According to r2SCAN+rVV10, thallium bismuth sulfide (01-12) deposited on germanium (100) has a shortest distance across the interface of 2.33 angstrom.